| compound | space group | theory | remark | total magnetic moment [μB per formula unit] |
|---|---|---|---|---|
| Ca1 Er1 Ir2 | P4/mmm | r2SCAN | 4f moments left out | 0.00 |
| MnCrVO6 | P42nm | r2SCAN+U | the magnetic order is undecided | 0.00 |
| Ag1 In1 Mn2 Te4 | I-42m | r2SCAN+rVV10 | - | 0.00 |
| H4CuO2Br2 | C2/m | PBEsol+U | not the ground state | 1.00 |
| F6 Mn1 Zr1 | R-3 | HSE06 | doubtful; other calculations of this phase find no net moment | 5.00 |
| Np1 O3 Sc1 | Pnma | r2SCAN | - | 0.00 |
| In2 Mg1 Tl1 | P4/mmm | PBEsol | - | 0.00 |
| C3 Cr1 Ta1 Zr1 | Imm2 | WC | another spin order may be lower | 2.17 |
| BiNi2AlO6 | P4/nmm | r2SCAN+U+rVV10 | - | 0.00 |
| Cr2 O4 Zn1 | Fd-3m | optB86b-vdW+U | not the ground state | 6.00 |
| YNiB4 | I4/mmm | PBE | - | 0.00 |
| In2 Ti3 | R-3m | PBEsol | other calculations of this phase find no net moment | 1.27 |